Computed values

Q: What does optPBE-vdW give for Al replacing Cu in stannite Cu₂ZnSnSe₄ (1 in 8) (remark: doubtful: it includes the strain energy of another functional's geometry)?
A: The energy of substitution is -0.71 eV.

Task: estimate the SevenNet-l3i5 (machine-learned potential) result for As replacing Se (site 2 of 4) in hexagonal NbMo₃Se₈ in P6̄m2 (1 in 24) (remark: doubtful: it includes the strain energy of another functional's geometry).
Answer: energy of substitution 0.80 eV

Task: estimate the HSE06 result for Zn replacing Al in tetragonal YAlGe in I4/mmm (1 in 10).
Answer: energy of substitution -0.07 eV

Task: estimate the HSE06 result for Ti replacing Hf (site 1 of 3) in tetragonal Hf₅RuZn₄ in P4/mmm (1 in 20) (remark: doubtful: it includes the strain energy of another functional's geometry).
Answer: energy of substitution 0.10 eV

Q: What does HSE06 give for Nb replacing Sc in tetragonal Sc₂CoAl₈ in P4/mmm (1 in 8)?
A: The energy of substitution is 0.53 eV.

Q: What does PBEsol give for Ge replacing Al in tetragonal Ti₂VIr₂CoAl₂ in P4̄m2 (1 in 8)?
A: The energy of substitution is 0.62 eV.

Task: estimate the PBEsol result for As substituting for Pb (9-fold site) in Th5Pb4 in P63/mcm (1 in 16).
Answer: energy of substitution -1.18 eV

Q: What does r²SCAN+D3(BJ) give for Si substituting for Ge in MgGeAs2 in I-42d (1 in 8) (remark: doubtful: it includes the strain energy of another functional's geometry)?
A: The energy of substitution is -0.25 eV.

Q: What does PBEsol give for Tl substituting for Ga in La4Ga2Al in R-3m (1 in 8)?
A: The energy of substitution is 0.35 eV.

Task: estimate the LDA result for Sb substituting for Te (next to 4 Ag and 2 Bi) in Ag3BiTe4 in C2/m (1 in 12) (remark: doubtful: it includes the strain energy of another functional's geometry).
Answer: energy of substitution 0.38 eV

Task: estimate the vdW-DF2 result for Ga replacing Sn in trigonal Ba₃LaSn₂O₉ in P3̄m1 (1 in 4) (remark: doubtful: it includes the strain energy of another functional's geometry).
Answer: energy of substitution 1.42 eV

Q: What does SevenNet-0 (machine-learned potential) give for C substituting for N (site 2 of 4) in TaNb7N4 in P3m1 (1 in 16)?
A: The energy of substitution is 0.61 eV.

Task: estimate the HSE06 result for As substituting for Se in Mg2CuGaSe4 in I-42m (1 in 20).
Answer: energy of substitution 2.24 eV

Q: What does AM05 give for Cd substituting for Sn in α-SnS in Pnma (1 in 16) (remark: doubtful: it includes the strain energy of another functional's geometry)?
A: The energy of substitution is 0.50 eV.

Q: What does HSE06 give for Pb replacing Sn in hexagonal LaAg₂Sn in P6₃/mmc (1 in 8)?
A: The energy of substitution is 0.35 eV.

Task: estimate the optB88-vdW result for As replacing Sb (site 1 of 3) in orthorhombic Sr₂Ni₃AuSb₄ in C222 (1 in 12) (remark: doubtful: it includes the strain energy of another functional's geometry).
Answer: energy of substitution -0.39 eV